{"formula": "K6MgBr8 (potassium magnesium bromide)", "sg": "Fm-3m", "xc": "r2SCAN meta-GGA", "magnetic moment [μB/atom]": 0.00}